First-principles data

MoCr$_5$Ir$_6$ (Immm) / DFT (r2SCAN) / E$_f$: -0.2 eV/atom
ZrTi$_2$Ni$_2$Pd$_2$As$_4$ (Pm) / DFT (r2SCAN) / E$_f$: -0.8 eV/atom
NaY(BH$_4$)$_4$ (Cmcm) / DFT (r2SCAN) / E$_f$: -0.3 eV/atom
NbBSe (R$\bar{3}$m) / rVV10 / E$_f$: -0.8 eV/atom
Li$_2$RbPSe$_2$S$_2$ (Fmm2) / DFT (r2SCAN) / E$_f$: -1.0 eV/atom
Pb$_4$CdTe$_5$ (I4/mmm) / hybrid DFT (HSE06) / E$_f$: -0.4 eV/atom
La$_2$Pd$_6$Sb (C2/m) / DFT (r2SCAN) / E$_f$: -0.8 eV/atom
Zn6TeSe5 (C2) / SevenNet-l3i5 (machine-learned potential) / E$_f$: -0.5 eV/atom